Calculated properties

compound, space group, functional, result
GaAl5, P-3m1, r²SCAN, volume of the unit cell (6 atoms) 96.65 Å³
BiSbTe3, R-3m, r²SCAN+D4, "unit cell volume (hexagonal axes, 30 atoms) 1024 Å³"
rock-salt NbC, Fm-3m, MEAM (force field), unit-cell volume (8 atoms) 94.82 Å³; volume per atom 11.85 Å³
ordered Ga0.2Al0.8Sb, R3m, LDA, cell volume V (hexagonal axes) 848.0 Å³; number of atoms in the cell 30